crystal & space group & case & functional & result \\
\hline
(10-10) wurtzite AlP surface & P6$_{3}$mc, No. 186 & d$_{slab}$ = 10.0 Å & DFT-PBEsol & surface EA 3.93 eV \\
GaGeTe & P-3m1 & - & hybrid DFT (HSE06) & computed minimum direct energy gap 0.89 eV \\
pyrochlore AgSbO$_{3}$ & - & - & r2SCAN+rVV10 & ρ$_{calc}$ 6.85 g/cm^3; decomposition energy (negative if stable) -49 meV per atom; atomisation energy per atom 4.10 eV/atom \\
InB$_{3}$N$_{4}$ & P-43m, No. 215 & - & PET-OMAD-S (machine-learned potential) & bulk modulus 270 GPa \\
HfPt$_{2}$CdSb$_{2}$ & I-42d, No. 122 & - & DFT (r2SCAN) & ρ$_{calc}$ 11.71 g/cm^3; atomisation energy per atom 4.72 eV/atom; density of states at the Fermi level 0.028 per eV per atom \\
LiSrN & P4$_{2}$/mmc, No. 131 & - & hybrid DFT (HSE06) & computed E$_{g}$ 1.14 eV \\
LaIr$_{3}$In$_{4}$ & P4/mmm, No. 123 & - & DFT (r2SCAN) & ΔH$_{f}$ -0.45 eV/atom \\
Tl$_{3}$HgTeO$_{5}$ & P-1, No. 2 & - & r2SCAN+rVV10 & volume per atom 18.2 Å^3/atom \\